First-principles data

Q: What does phonons alone in r2SCAN, at 300 K give for Nb5Si3B (P63/mcm)?
A: The mean free path of conduction electrons at 300 K with the r2SCAN meta-GGA is 4.5 nm.

Task: estimate the r²SCAN result for orthorhombic ordered Ta0.5Nb0.5P (Pmm2, no. 25).
Answer: density of electronic states g(E) within roughly 0.4 eV on either side of the Fermi level 0.193 states/eV per atom